Calculated properties

| compound | symmetry | case | functional | remark | result |
|---|---|---|---|---|---|
| Co5Al2In | I4/mmm | - | r2SCAN+SOC | - | mean density of states in a window of roughly ±0.4 eV centred on E_F 0.482 states/eV per atom; highest spin moment of any atom 2.166 Bohr magnetons; magnitude of the largest atomic orbital magnetic moment 0.071 Bohr magnetons |
| monoclinic Sr2Au6AgZn | C2/m | neutral H in an interstitial position, supercell of 30 atoms | HISS | - | mean density of states in a window of roughly ±0.4 eV centred on E_F 0.274 states/eV per atom |
| Mo3VS5Se3 | Pm | neutral Mo vacancy (site 1 of 3), 24-atom cell | rVV10 | - | mean density of states in a window of roughly ±0.4 eV centred on E_F 0.497 states/eV per atom |
| orthorhombic Ir2NiCu2Al3 | Cmm2 | - | GGA-PBEsol | - | mean density of states in a window of roughly ±0.4 eV centred on E_F 0.532 states/eV per atom |
| trigonal ordered TiSe0.5S0.5 | P-3m1 | 2/2 SL | r2SCAN meta-GGA | - | mean density of states in a window of roughly ±0.4 eV centred on E_F 0.655 states/eV per atom |
| NbW4AlN6 | P3m1 | Mo substituting for W (site 4 of 4), 25% Mo | optB88-vdW | - | mean density of states in a window of roughly ±0.4 eV centred on E_F 0.619 states/eV per atom |
| orthorhombic Si7C5Ge2 | Imm2 | Ge-site Sb, substituted fraction x = 1/4 | r2SCAN+SOC | - | mean density of states in a window of roughly ±0.4 eV centred on E_F 0.093 states/eV per atom |
| tetragonal Ti3VMn4 | P4/mmm | - | HISS | doubtful: the average over energy may be far from the value at the Fermi level itself, and can even change the other way | mean density of states in a window of roughly ±0.4 eV centred on E_F 0.920 states/eV per atom |
| SbAs3P12 | R3m | - | rev-vdW-DF2 | - | mean density of states in a window of roughly ±0.4 eV centred on E_F 0.210 states/eV per atom; enthalpy of mixing ΔH_mix from the R3m end members AsP3 and SbP3 3.971 meV per atom |
| Au12AgZn3 | P4/mmm | neutral Au vacancy (site 2 of 5), 32-atom cell | GGA-PBEsol | - | mean density of states in a window of roughly ±0.4 eV centred on E_F 0.289 states/eV per atom |
| cubic La4PoTe3 | Pm-3m | Po-site Bi, substituted fraction x = 1/4 | HSE06 hybrid DFT | - | mean density of states in a window of roughly ±0.4 eV centred on E_F 0.543 states/eV per atom |
| orthorhombic Hf3WO8 | Immm | cell parameters taken from Ir3WO8 | MS-B86bl | - | mean density of states in a window of roughly ±0.4 eV centred on E_F 0.459 states/eV per atom |
| C15 NbCo2 | - | Nb-site Mg, substituted fraction x = 1/8 | HSE06 hybrid DFT | - | mean density of states in a window of roughly ±0.4 eV centred on E_F 0.502 states/eV per atom; spin polarisation near the Fermi level 2.62 %; total spin moment per cell 34.63 Bohr magnetons; highest spin moment of any atom 2.182 Bohr magnetons |
| tetragonal Mn3Pb | P4mm | cell parameters taken from Mn3Sn | DFT-LDA | - | mean density of states in a window of roughly ±0.4 eV centred on E_F 1.045 states/eV per atom; highest spin moment of any atom 1.949 Bohr magnetons |
| La4Rh4AgAu | C2/m | - | mBEEF | - | mean density of states in a window of roughly ±0.4 eV centred on E_F 0.596 states/eV per atom |
| Pt7Co4 | P-1 | - | DFT-LDA | doubtful: the average over energy may be far from the value at the Fermi level itself, and can even change the other way | mean density of states in a window of roughly ±0.4 eV centred on E_F 1.270 states/eV per atom |
| orthorhombic SrHgSn | Cmc2_1 | Sr-site Zr, substituted fraction x = 1/8 | HSE06 hybrid DFT | - | mean density of states in a window of roughly ±0.4 eV centred on E_F 0.277 states/eV per atom |
| 4Ha-NbSe2 | - | Se-site Te (site 1 of 4), 4.17% Te doping | r2SCAN+D3(BJ) | - | mean density of states in a window of roughly ±0.4 eV centred on E_F 0.725 states/eV per atom |
| Zr8Ir3Rh3Co2 | Cm | - | r2SCAN meta-GGA | - | mean density of states in a window of roughly ±0.4 eV centred on E_F 0.617 states/eV per atom; enthalpy of mixing ΔH_mix from the Pm end members Zr4Rh3Co and Zr4Ir3Co -10.31 meV per atom |
| Nb2AlC MAX phase | - | Nb-site Fe, substituted fraction x = 1/16 | r2SCAN+rVV10 | - | mean density of states in a window of roughly ±0.4 eV centred on E_F 0.358 states/eV per atom; spin polarisation near the Fermi level -3.31 %; total spin moment per cell 3.304 Bohr magnetons; highest spin moment of any atom 2.897 Bohr magnetons |
| trigonal Hf6PdSn | P3 | cell parameters taken from Ti6PdSn | HSE06 hybrid DFT | - | mean density of states in a window of roughly ±0.4 eV centred on E_F 0.556 states/eV per atom |
| Y6GaAs2Se3 | C2/m | neutral Y vacancy (next to 2 As, 1 Ga and 3 Se), 36-atom cell | r2SCAN+SOC | - | mean density of states in a window of roughly ±0.4 eV centred on E_F 0.272 states/eV per atom |
| L12 PtNi3 | Pm-3m | spins alternating (111) planes | GGA-PBEsol | - | mean density of states in a window of roughly ±0.4 eV centred on E_F 2.035 states/eV per atom; highest spin moment of any atom 0.111 Bohr magnetons; E − E(FM start) 38.63 meV per Ni atom |
| NbV2Ga2 | P4/mbm | Fe substituting for V, 1 in 12 | r2SCAN meta-GGA | doubtful | mean density of states in a window of roughly ±0.4 eV centred on E_F 0.581 states/eV per atom; spin polarisation near the Fermi level 1.70 %; total spin moment per cell 2.529 Bohr magnetons; highest spin moment of any atom 2.604 Bohr magnetons |